r2SCAN meta-GGA run on KLi2As (Pmmn) finished: density = 2.28 g/cm³, energy above competing phases = -15 meV/atom, cohesive energy = 2.44 eV/atom
r2SCAN, of the electrons alone run on CdAlCl4 (P-1) finished: birefringence = 0.049, refractive index = 1.743